compound & symmetry & system & theory & remark & result \\
\hline
Ta2Bi2SrO9 & Aea2 & V_Bi defect & r²SCAN with HSE06 band edges & By its imaginary polar vibration the perfect crystal would distort at 0 K, and these numbers are for the undistorted form & no. of unpaired e⁻ (charge +2) 1; no. of unpaired e⁻ (charge +1) 2; no. of unpaired e⁻ (charge -3) 0.00 \\
V6Sr8O19 & C2 & - & r²SCAN+U and HSE06 & - & wavenumber of the highest-lying longitudinal polar phonon 879 cm⁻¹ \\